| Crystal | Space group | System | Functional | Result |
|---|---|---|---|---|
| (211) Na surface | Im-3m, No. 229 | terminated by half a layer of Na over Na | DFT (r2SCAN) | direction-averaged surface stress (tensile positive) 0.0 N/m |
| Sn7Ge4Si | P3m1, No. 156 | - | optB88-vdW | N(E) within ~0.4 eV of EF 0.129 states/eV per atom |
| Pb2ZrO5 | P-1, No. 2 | - | r2SCAN+rVV10 | net magnetic moment μ 0.00 μ_B/atom |
| MgSnAsP | I212121 | at 300 K | r2SCAN+rVV10 | lattice thermal conductivity κL of an individual 100 nm crystallite along the a axis 5.1 W/m·K; b-axis κph within one 100 nm crystallite 5.0 W/m·K; lattice thermal conductivity along the c axis within a single 100 nm grain 4.8 W/m·K |
| In2Al5As6Sb | R3m | +0.75% uniaxial strain along [1-100] | DFT (r2SCAN) | average transverse strain -0.183 % |
| ordered Sr0.5Ca1.5Ge | Pmc21, No. 26 | 600 K | DFT (r2SCAN) | lattice thermal conductivity κL of an individual 100 nm crystallite along the a axis 0.72 W/m·K; b-axis κph within one 100 nm crystallite 0.68 W/m·K; lattice thermal conductivity along the c axis within a single 100 nm grain 0.70 W/m·K |
| MnNi4 | Immm, No. 71 | - | DFT (r2SCAN) | bulk modulus 188 GPa |
| (001) Mn2CoAl2B2 surface | Cmmm, No. 65 | terminated by half a layer of Mn2Co over Al2B2 | DFT (r2SCAN) | vacuum work function 4.07 eV |